Simulation summary

[r²SCAN] Sc2W4Zn3C3 (C2/c): ⟨q_Bader⟩(Sc) = 1.60 e, ⟨q_Bader⟩(W) = 0.82 e, ⟨q_Bader⟩(Zn) = -0.43 e, ⟨q_Bader⟩(C) = -1.72 e
[r²SCAN] Ca6CuAg2 (Immm): ⟨q_Bader⟩(Ca) = 1.09 e, ⟨q_Bader⟩(Cu) = -2.25 e, ⟨q_Bader⟩(Ag) = -2.14 e
[r²SCAN+U+rVV10] TlCdCo2Cl8 (P-1): ⟨q_Bader⟩(Tl) = 0.82 e, ⟨q_Bader⟩(Cd) = 1.24 e, ⟨q_Bader⟩(Co) = 1.29 e, ⟨q_Bader⟩(Cl) = -0.58 e
[r²SCAN] TlAg2CaF8 (P2/m): ⟨q_Bader⟩(Tl) = 1.96 e, ⟨q_Bader⟩(Ag) = 1.08 e, ⟨q_Bader⟩(Ca) = 1.71 e, ⟨q_Bader⟩(F) = -0.73 e
[r²SCAN] Ba3La2Ge4 (P21/c): ⟨q_Bader⟩(Ba) = 1.16 e, ⟨q_Bader⟩(La) = 1.38 e, ⟨q_Bader⟩(Ge) = -1.56 e
[r²SCAN] SrAu2P4 (Fddd): ⟨q_Bader⟩(Sr) = 1.55 e, ⟨q_Bader⟩(Au) = -0.37 e, ⟨q_Bader⟩(P) = -0.20 e
[r²SCAN+rVV10] C12H11N2O8V (P2_1/m): ⟨q_Bader⟩(N) = -1.39 e, ⟨q_Bader⟩(H) = 0.31 e, ⟨q_Bader⟩(V) = 2.22 e, ⟨q_Bader⟩(C) = 0.52 e, ⟨q_Bader⟩(O) = -1.14 e
[r²SCAN] Li2TaNbIr2Al2 (P-4m2): ⟨q_Bader⟩(Li) = 0.83 e, ⟨q_Bader⟩(Ta) = 1.21 e, ⟨q_Bader⟩(Nb) = 1.14 e, ⟨q_Bader⟩(Ir) = -3.67 e, ⟨q_Bader⟩(Al) = 1.67 e